First-principles data

Task: estimate the r²SCAN result for As2 Mn1 Sc3 Zr3 (No. 189).
Answer: n(As 4s) per atom summed over filled states 1.6, occupied As 4s band centre relative to E_F -11.44 eV, n(As 4p) per atom summed over filled states 4.0 and occupied As 4p band centre relative to E_F -3.54 eV

Task: estimate the r²SCAN result for Ge1 P1 Zr3 (No. 63).
Answer: n(Zr 4d) per atom summed over filled states 3.1, occupied Zr 4d band centre relative to E_F -2.10 eV, n(Ge 4s) per atom summed over filled states 1.4, occupied Ge 4s band centre relative to E_F -8.75 eV, n(Ge 4p) per atom summed over filled states 3.1 and occupied Ge 4p band centre relative to E_F -2.56 eV

Q: What does r²SCAN+U give for Cu1 Mn3 O8 (No. 166)?
A: The n(Cu 3d) per atom summed over filled states is 8.9, the occupied Cu 3d band centre relative to E_F is -4.89 eV, the n(Mn 3d) per atom summed over filled states is 4.8, the occupied Mn 3d band centre relative to E_F is -3.91 eV, the n(O 2p) per atom summed over filled states is 4.8 and the occupied O 2p band centre relative to E_F is -2.94 eV.

Q: What does r²SCAN give for ZnIn6Ga (Amm2)?
A: The n(Ga 4s) per atom summed over filled states is 1.4, the occupied Ga 4s band centre relative to E_F is -5.18 eV, the n(Ga 4p) per atom summed over filled states is 1.9 and the occupied Ga 4p band centre relative to E_F is -3.46 eV.

Task: estimate the r²SCAN result for Ga4 La2 Pd3 Sn1 (No. 115).
Answer: n(La 5d) per atom summed over filled states 2.0, occupied La 5d band centre relative to E_F -2.32 eV, n(La 4f) per atom summed over filled states 0.2, occupied La 4f band centre relative to E_F -1.72 eV, n(Pd 4d) per atom summed over filled states 9.2 and occupied Pd 4d band centre relative to E_F -3.34 eV

Q: What does r²SCAN give for Al2 Fe1 Ru1 (No. 10)?
A: The n(Fe 3d) per atom summed over filled states is 6.9, the occupied Fe 3d band centre relative to E_F is -2.38 eV, the n(Ru 4d) per atom summed over filled states is 7.7, the occupied Ru 4d band centre relative to E_F is -2.40 eV, the n(Al 3p) per atom summed over filled states is 2.2 and the occupied Al 3p band centre relative to E_F is -3.96 eV.

Q: What does r²SCAN+rVV10 give for Ce1 Eu1 P2 (No. 166)?
A: The n(Ce 5d) per atom summed over filled states is 2.2, the n(Ce 4f) per atom summed over filled states is 0.9, the occupied Ce 4f band centre relative to E_F is -1.01 eV, the n(Eu 5d) per atom summed over filled states is 1.6, the n(Eu 4f) per atom summed over filled states is 6.8 and the occupied Eu 4f band centre relative to E_F is -0.30 eV.

Task: estimate the r²SCAN result for Ga4 Ir2 Sc3 (No. 12).
Answer: n(Sc 3d) per atom summed over filled states 1.8, occupied Sc 3d band centre relative to E_F -2.28 eV, n(Ir 5d) per atom summed over filled states 8.0, occupied Ir 5d band centre relative to E_F -2.76 eV, n(Ga 4s) per atom summed over filled states 1.1 and occupied Ga 4s band centre relative to E_F -6.89 eV

Task: estimate the r²SCAN+rVV10 result for Br4 Pb1 Yb1 (No. 10).
Answer: n(Pb 6s) per atom summed over filled states 1.9, occupied Pb 6s band center relative to the valence band maximum -9.46 eV, n(Pb 6p) per atom summed over filled states 1.2, occupied Pb 6p band center relative to the valence band maximum -5.79 eV, n(Yb 5d) per atom summed over filled states 1.0 and occupied Yb 5d band center relative to the valence band maximum -5.38 eV

Task: estimate the r²SCAN+rVV10 result for C₁₄H₈Cl₄N₂OS (No. 2).
Answer: n(C 2p) per atom summed over filled states 2.6, occupied C 2p band center relative to the valence band maximum -5.29 eV, n(H 1s) per atom summed over filled states 0.6, occupied H 1s band center relative to the valence band maximum -6.43 eV, n(O 2p) per atom summed over filled states 4.6 and occupied O 2p band center relative to the valence band maximum -3.88 eV

Q: What does r²SCAN give for O4 Rb4 Sn1 (No. 2)?
A: The n(Rb 4p) per atom summed over filled states is 6.0, the occupied Rb 4p band center relative to the valence band maximum is -9.79 eV, the n(Sn 5s) per atom summed over filled states is 0.9, the occupied Sn 5s band center relative to the valence band maximum is -7.00 eV, the n(Sn 5p) per atom summed over filled states is 1.1 and the occupied Sn 5p band center relative to the valence band maximum is -2.01 eV.

Q: What does r²SCAN give for C2 Ge1 Nb4 P1 (No. 187)?
A: The n(C 2p) per atom summed over filled states is 3.2, the occupied C 2p band centre relative to E_F is -4.67 eV, the n(P 3p) per atom summed over filled states is 3.6 and the occupied P 3p band centre relative to E_F is -4.24 eV.

Task: estimate the r²SCAN+U result for C2 Mn1 Na2 O6 (No. 148).
Answer: n(Mn 3d) per atom summed over filled states 5.2, occupied Mn 3d band center relative to the valence band maximum -2.06 eV, n(C 2p) per atom summed over filled states 1.4, occupied C 2p band center relative to the valence band maximum -6.91 eV, n(O 2p) per atom summed over filled states 4.9 and occupied O 2p band center relative to the valence band maximum -4.04 eV

Task: estimate the r²SCAN+U result for Cu2MnTi3(PO4)6 (P1).
Answer: n(P 3p) per atom summed over filled states 1.0, occupied P 3p band centre relative to E_F -7.05 eV, n(O 2p) per atom summed over filled states 5.0 and occupied O 2p band centre relative to E_F -4.80 eV

Q: What does r²SCAN give for YCu2Zn2 (P4/nmm)?
A: The n(Y 4d) per atom summed over filled states is 2.4, the occupied Y 4d band centre relative to E_F is -2.21 eV, the n(Cu 3d) per atom summed over filled states is 9.8, the occupied Cu 3d band centre relative to E_F is -3.20 eV, the n(Zn 3d) per atom summed over filled states is 10 and the occupied Zn 3d band centre relative to E_F is -7.41 eV.

Task: estimate the r²SCAN+rVV10 result for Br2 Cl1 Li2 Rb1 (No. 63).
Answer: n(Rb 4p) per atom summed over filled states 6.0, occupied Rb 4p band center relative to the valence band maximum -9.08 eV, n(Br 4p) per atom summed over filled states 5.7, occupied Br 4p band center relative to the valence band maximum -0.75 eV, n(Cl 3p) per atom summed over filled states 5.8 and occupied Cl 3p band center relative to the valence band maximum -2.07 eV

Q: What does r²SCAN+rVV10 give for I5 Zr1 (No. 2)?
A: The n(Zr 4d) per atom summed over filled states is 2.7, the n(I 5p) per atom summed over filled states is 5.2 and the occupied I 5p band center relative to the valence band maximum is -1.77 eV.

Q: What does r²SCAN give for Ga1 La2 Ni1 (No. 11)?
A: The n(Ga 4s) per atom summed over filled states is 1.2, the occupied Ga 4s band centre relative to E_F is -6.35 eV, the n(Ga 4p) per atom summed over filled states is 2.3 and the occupied Ga 4p band centre relative to E_F is -1.76 eV.

Q: What does r²SCAN give for ScPd3Ga2 (P-3m1)?
A: The n(Ga 4p) per atom summed over filled states is 2.3 and the occupied Ga 4p band centre relative to E_F is -3.54 eV.

Q: What does r²SCAN+rVV10 give for Cu1 Fr1 S3 Yb1 (No. 63)?
A: The n(Yb 5d) per atom summed over filled states is 2.1, the n(Yb 4f) per atom summed over filled states is 13.3, the occupied Yb 4f band centre relative to E_F is -1.34 eV, the n(Cu 3d) per atom summed over filled states is 9.5, the occupied Cu 3d band centre relative to E_F is -2.56 eV and the n(S 3p) per atom summed over filled states is 4.8.

Task: estimate the r²SCAN result for ThRhSiH (P4/nmm).
Answer: n(Si 3p) per atom summed over filled states 2.7, occupied Si 3p band centre relative to E_F -3.53 eV, n(H 1s) per atom summed over filled states 1.1 and occupied H 1s band centre relative to E_F -5.11 eV

Q: What does r²SCAN give for Au5 Ga2 Sn2 (No. 12)?
A: The n(Au 5d) per atom summed over filled states is 9.6, the occupied Au 5d band centre relative to E_F is -4.86 eV, the n(Ga 4s) per atom summed over filled states is 1.4, the occupied Ga 4s band centre relative to E_F is -6.40 eV, the n(Ga 4p) per atom summed over filled states is 2.2 and the occupied Ga 4p band centre relative to E_F is -3.74 eV.

Q: What does r²SCAN+U+rVV10 give for Rb2MnPdBr6 (Fm-3m)?
A: The n(Br 4p) per atom summed over filled states is 5.6 and the occupied Br 4p band center relative to the valence band maximum is -2.04 eV.

Task: estimate the r²SCAN result for Ca1 La2 N6 Ta2 (No. 139).
Answer: n(La 5d) per atom summed over filled states 1.3, occupied La 5d band center relative to the valence band maximum -3.24 eV, n(La 4f) per atom summed over filled states 0.2, occupied La 4f band center relative to the valence band maximum -2.40 eV, n(Ta 5d) per atom summed over filled states 2.7 and occupied Ta 5d band center relative to the valence band maximum -4.09 eV